{"compound": "Ag2HgP2", "space_group": "Cmcm", "method": "r2SCAN+rVV10", "modulus of rigidity (G) [GPa]": 15.5, "E [GPa]": 43.2}
{"compound": "C₄Mo₄Y", "space_group": "I4/m", "system": "spin polarisation off", "method": "r2SCAN", "modulus of rigidity (G) [GPa]": 93, "E [GPa]": 243}